First-principles data

C<sub>24</sub>H<sub>14</sub>N<sub>2</sub>O<sub>2</sub>S<sub>2</sub> (space group P2<sub>1</sub>/c, #14) was studied in revTPSS (remark: doubtful: it includes the strain energy of another functional's geometry), where its formation energy from the elements equals 0.0 eV atom⁻¹. ordered Na<sub>0.25</sub>Li<sub>0.75</sub>PaO<sub>3</sub> (space group Im-3, #204) was studied in r²SCAN, where its Pa-site field-gradient asymmetry parameter equals 0.00, its electric field gradient (EFG) V<sub>zz</sub> at oxygen nuclei equals -0.45 ×10²¹ V/m², its O-site field-gradient asymmetry parameter equals 0.98, its O NQCC (absolute value) equals 0.278 MHz and its position of the highest-frequency peak in the oxygen NQR spectrum equals 0.074 MHz. Within HSE06, CdTiGa<sub>2</sub> (space group P4/mmm, #123) is found to have a cell volume per atom of 17 A^3/atom. Within r²SCAN+U shifted to the HSE06 gap, ZnMnSnO<sub>4</sub> (space group P4<sub>1</sub>22, #91) is found to have a theoretical blueshift of the absorption onset from the bandgap of 0.10 eV, an energy at which direct absorption first reaches 10 per micrometre of 4.99 eV, a direct optical absorption coefficient α at λ = 589 nm of 0.00 per μm and an ideal solar conversion efficiency of a 0.5 micron thick PV cell without phonon-assisted absorption of 7.9 %. wurtz-stannite Ag<sub>2</sub>CdSiS<sub>4</sub> was studied in Boltzmann equation in r²SCAN, where its fractional contribution of intermode tunnelling to κ<sub>ph</sub> at room temperature from the phonon Boltzmann equation in r2SCAN equals 18.88 %, its κ<sub>L</sub> anisotropy (max/min) at room temperature from the r²SCAN phonon BTE equals 1.37, its minimum over directions of the lattice thermal conductivity κ<sub>l</sub> at room temperature from r2SCAN Boltzmann transport equals 0.62 W/m·K, its mean relative phonon linewidth at room temperature (BTE, r2SCAN) equals 4.85 %, its mean κ<sub>lat</sub> at room temperature obtained by solving the phonon Boltzmann equation with r2SCAN force constants equals 0.76 W/m·K and its r²SCAN κ<sub>l</sub>,avg at room temperature and grain size d = 20 nm equals 0.406 W/m·K. Hf<sub>0.6</sub>Y<sub>0.22</sub>Al<sub>0.18</sub>O<sub>1.309</sub>N<sub>0.327</sub> glass was studied in r²SCAN (remark: a learned potential made the glass), where its low-frequency dielectric constant equals 17.943. Fm-3m Cs2PtCl6(111) on Fm-3m PbF2(111) was studied in r²SCAN+rVV10, where its ideal work of separation equals 0.301 J m-2, its minimum interfacial distance equals 2.81 Å and its potential step due to the interface dipole equals -0.446 eV. Cu<sub>7</sub>Al (space group Fm-3m, #225) was studied in r²SCAN, where its average interband ε<sub>2</sub> from 800 to 2500 nm equals 24.0, its spectrally averaged (700–1350 nm) volume-normalised absorption of a small nanosphere in water equals 1.4 μm² per μm³ and its spectrally averaged (400–700 nm) volume-normalised absorption of a small nanosphere in water equals 28.4 μm² per μm³. hexagonal LaHAt2 (space group P63/mmc) was studied in r²SCAN+rVV10, where its in-plane electron effective mass m*<sub>ab</sub> equals 1.4 m0 and its conduction-band effective mass along c equals 1.1 m0. Ag<sub>3</sub>SiCl<sub>2</sub>F<sub>6</sub> (space group C2/m, #12) was studied in r²SCAN, where its electric field gradient (EFG) V<sub>zz</sub> at silicon nuclei equals -1.18 ×10²¹ V/m², its Si-site field-gradient asymmetry parameter equals 0.31, its electric field gradient (EFG) V<sub>zz</sub> at chlorine nuclei equals 13.3 ×10²¹ V/m², its Cl-site field-gradient asymmetry parameter equals 0.11, its Cl NQCC (absolute value) equals 26.3 MHz and its position of the highest-frequency peak in the chlorine NQR spectrum equals 13.2 MHz. Pd<sub>6</sub>Pt<sub>2</sub>Al (space group C2/m, #12) was studied in r²SCAN, where its resistivity × MFP, worst axis equals 13.0 ×10⁻¹⁶ Ω m². Within HSE06, löllingite-type ruthenium diarsenide is found to have a formation energy from the elements of -0.6 eV atom⁻¹.